SmVO4 (I41/amd) by r2SCAN → vibrational free energy (50 K) 71 meV/atom, vibrational free energy (100 K) 69 meV/atom, vibrational free energy (200 K) 59 meV/atom, vibrational free energy (298 K) 42 meV/atom, vibrational free energy (600 K) -46 meV/atom, vibrational free energy (1000 K) -218 meV/atom
Ga2IrLi2RhTi2 (P-4m2, no. 115) by r2SCAN → field gradient Vzz (Ti) -0.92 ×10²¹ V/m², field gradient's asymmetry (Ti) 0.98, quadrupole coupling size (Ti) 5.48 MHz, highest NQR line (Ti) 1.05 MHz, field gradient Vzz (Rh) 0.18 ×10²¹ V/m², field gradient's asymmetry (Rh) 0.00
NiPd6Pt2 (C2/m) by r2SCAN → states at the Fermi level 1.07 per eV per atom
Ag2La2O2SeTe (P4mm, no. 99), N_O center, at the chemical potential limit most favorable to the defect by r2SCAN with HSE06 band edges → formation energy with Fermi level in mid gap 1.72 eV
AlAs3Ba3 (Cmce, no. 64) by r2SCAN+rVV10 → band centre from the valence band top (filled shells, As 4p) -1.38 eV
Ga4IrRhSc2 (Amm2, no. 38) by r2SCAN → plasma frequency 4.78 eV, rms Fermi velocity 5.17 ×10⁵ m/s, resistivity times mean free path 11.7 ×10⁻¹⁶ Ω m², lowest plasma frequency 4.34 eV, highest plasma frequency 5.39 eV, resistivity times mean free path along best axis 9.52 ×10⁻¹⁶ Ω m²
Sr13Ca3 (Amm2) by r2SCAN → volume 54.2 Å³/atom
zinc-blende GaSb (F-43m), Si on Sb's site next to a vacancy of Ga by r2SCAN (remark: Si_Sb–v_Ga can rearrange into a lower defect) → binding energy (positive if they attract) (Si_Sb(-1) + v_Ga(-2) → Si_Sb–v_Ga(-3)) -0.68 eV
CdCu2GeSSe2Te (Cm, no. 8) by r2SCAN (remark: doubtful: the gap is so narrow that the bands may be inverted) → electron effective mass 0.06 m_e
BaCuO7Te2 (Ama2, no. 40), neutral V_Te center, 4b site (0.25, 0.43, 0.24), under Te-rich conditions by r2SCAN → unrelaxed formation energy 8.51 eV, change of net moment 2 μB
FeLa2O6Rh (R-3, no. 148) by SCAN (remark: doubtful: it includes the strain energy of another functional's geometry) → formation energy -2.70 eV/atom
ZnSc2F8 (C2/m) by r2SCAN → electron mass (along b) 4.6 m_e, electron mass (at 22° from c) 5.2 m_e, electron mass (at 4° from [101]) 8.7 m_e
BaBi2Ca2O7 (I4/mmm, no. 139) by r2SCAN → interband ε2 (3 eV) 1.7, interband ε2 (5 eV) 2.3
I4InK2Na (P2/m, no. 10) by r2SCAN+rVV10 → volume 40.2 Å³/atom
BCaFe (P4/nmm, no. 129) by r2SCAN+rVV10 → field gradient Vzz (Ca) -2.97 ×10²¹ V/m², field gradient's asymmetry (Ca) 0.00, quadrupole coupling size (Ca) 2.93 MHz, highest NQR line (Ca) 0.627 MHz, field gradient Vzz (Fe) 6.28 ×10²¹ V/m², field gradient's asymmetry (Fe) 0.00
CHf3N2Zr (R3m, no. 160), under uniaxial strain of +4.5% in the [11-20] direction, other dimensions fixed by PET-OMAD-S (machine-learned potential) → energy relative to the unstrained cell 27.25 meV/atom, uniaxial stress, positive in tension 13.87 GPa
CuPdRhZn (F-43m, no. 216) by r2SCAN → plasma frequency 5.15 eV, rms Fermi velocity 4.01 ×10⁵ m/s, resistivity times mean free path 8.18 ×10⁻¹⁶ Ω m²
CoFe2MnNi2 (Pmmm, no. 47) by PBEsol → volume 11.2 Å³/atom
Ga4Sc4Y5 (I4/m, no. 87) by r2SCAN, with independent particles → film's extinction coefficient k at 193 nm 2.13, film's refractive index n at 193 nm 1.54
BiPd8Se2 (P-1, no. 2) by r2SCAN → states at Fermi level with spin-orbit coupling 0.47 per eV per atom
Cu3F7Fe (Cmmm, no. 65) by PBEsol (remark: doubtful: the cells may be in different spin or electronic states, so their differences needn't come from the stated change) → magnetic moment 0.55 μB/atom
AuNi7 (Fm-3m, no. 225) by r2SCAN → states at Fermi level with spin-orbit coupling 1.21 per eV per atom
LiN2U (I41/amd, no. 141), C_N center, site fraction 1/16 by PBEsol → substitution energy 2.71 eV
AsCo2 (P-62m, no. 189) by r2SCAN → electrons per atom (filled shells, Co 3d) 7.9, band centre from the Fermi level (filled shells, Co 3d) -2.18 eV, electrons per atom (filled shells, As 4s) 1.6, band centre from the Fermi level (filled shells, As 4s) -12.90 eV, electrons per atom (filled shells, As 4p) 3.8, band centre from the Fermi level (filled shells, As 4p) -5.45 eV